Simulation summary

According to derived from diffusion Monte Carlo on cohesion (with LDA's fixed nodes) and from the RPA on formation and cohesion (on r²SCAN's orbitals), monoclinic CaC2-II has a cohesive-energy deficit in the random-phase approximation (RPA) of 0.39 eV per atom.